| Formula | Symmetry | Theory | Remark | Result |
|---|---|---|---|---|
| SiGe | R3 | GFN1-xTB (tight binding) | - | unit cell volume (hexagonal axes, 36 atoms) 832.2 Å³ |
| IrNi5 | P-62m | HSEsol | doubtful | unit cell volume 68.33 Å³; number of formula units Z 1; volume per atom 11.39 Å³ |
| Ag2CO3 | Pm | r2SCAN meta-GGA | - | conventional cell volume 78.00 Å³; number of formula units Z 1 |
| YNi2GeSb | I4mm | DFT-LDA | - | conventional cell volume (Z = 2) 168.5 Å³; volume per atom 16.85 Å³ |
| cubic perovskite CsMgCl3 | - | DFT (PBEsol) | - | cell volume V (Z = 1) 127.2 Å³ |
| TaCoSi | Cmcm | r2SCAN meta-GGA | - | unit cell volume 157.2 Å³; number of formula units Z 4 |
| wurtzite CdO | - | DFT (PBEsol) | - | unit cell volume (4 atoms) 64.88 Å³ |
| BiSeCl | Cmc2_1 | DFT-LDA | - | unit cell volume (12 atoms) 332.8 Å³; volume per atom 27.73 Å³ |
| Co2F5 | C2 | r²SCAN+U | - | cell volume V (28 atoms) 343.0 Å³; volume per atom 12.25 Å³ |
| In5AuAlN7 | R3m | DFT (PBEsol) | - | unit cell volume (hexagonal axes) 501.0 Å³; number of atoms in the cell 42 |
| BaDy2O4 | Pnma | r2SCAN meta-GGA | - | unit-cell volume 435.1 Å³; number of formula units Z 4 |
| Cu4ScGa3O8 | P-3m1 | DFT (PBE) | - | unit cell volume (Z = 1) 188.5 Å³; volume per atom 11.78 Å³ |
| CaRhAlSi2 | I-4m2 | HSE06 hybrid DFT | - | cell volume V 168.7 Å³; number of formula units Z 2; volume per atom 16.87 Å³ |
| Co4GeSi3 | R3 | DFT (PBEsol) | - | conventional cell volume (hexagonal axes) 261.0 Å³; number of atoms in the cell 24 |
| TaAgCo2 | P4/mmm | DFT (PBE) | - | unit cell volume 54.76 Å³; number of formula units Z 1; volume per atom 13.69 Å³ |
| CaYLi2Pb2 | P-3m1 | HSE12s | - | cell volume 151.4 Å³; number of atoms in the cell 6; volume per atom 25.23 Å³ |
| ScCu2Si2 | I4/mmm | DFT-LDA | - | cell volume V (Z = 2) 139.3 Å³ |
| La2PtGe3 | Pmm2 | r2SCAN meta-GGA | - | unit cell volume (6 atoms) 139.8 Å³ |
| In2Al2Se3S3 | C2 | PET-MAD-S 1.6 (machine-learned potential) | - | unit-cell volume (20 atoms) 427.6 Å³ |
| K3ReF8 | P63mc | r2SCAN meta-GGA | - | unit cell volume 369.4 Å³; number of atoms in the cell 24 |
| W2Si3C5 | Imm2 | MACE-MPA-0 (machine-learned potential) | - | conventional cell volume (Z = 2) 231.4 Å³ |
| C4H6N2OS | P212121 | r²SCAN+rVV10 | - | unit-cell volume (Z = 4) 552.7 Å³ |
| ZrTa2SiC4 | P3m1 | DFT (PBEsol) | - | unit cell volume 107.5 Å³; number of formula units Z 1; volume per atom 13.44 Å³ |
| GaNb4N3 | P63/mmc | r2SCAN meta-GGA | - | unit cell volume 198.4 Å³; number of atoms in the cell 16 |
| Hf4Mo3 | R-3m | SevenNet-0 (machine-learned potential) | - | cell volume V (hexagonal axes) 397.5 Å³; number of atoms in the cell 21 |
| Ni2HfO5 | P-1 | r²SCAN+U | - | cell volume (16 atoms) 186.2 Å³ |
| NbC2 | P6/mmm | PET-OMat-S (machine-learned potential) | - | unit cell volume (3 atoms) 27.58 Å³ |
| CdSn2I6 | C2/m | r²SCAN+rVV10 | - | conventional cell volume (Z = 2) 706.9 Å³; volume per atom 39.27 Å³ |
| YScNi2P2 | Pmn2_1 | r2SCAN meta-GGA | - | unit cell volume (12 atoms) 180.4 Å³ |
| HfZr2SiC4 | P3m1 | r²SCAN-L | - | conventional cell volume 118.4 Å³; number of atoms in the cell 8; volume per atom 14.80 Å³ |
| InAuSb2 | P3m1 | PET-OMAD-S (machine-learned potential) | - | unit-cell volume (Z = 1) 124.3 Å³ |
| HfSnS2Se2 | P2/m | DFT-LDA | - | conventional cell volume 135.9 Å³; number of formula units Z 1 |